First-principles data

At the r2SCAN + SOC level, conduction-band electrons in BaHfN₂ (P4/nmm, #129) shows a maximum power factor divided by relaxation time at 300 K of 7.0 ×10¹⁰ W/(m K² s), a maximum power factor divided by relaxation time at 600 K of 18 ×10¹⁰ W/(m K² s) and a maximum power factor divided by relaxation time at 900 K of 36 ×10¹⁰ W/(m K² s).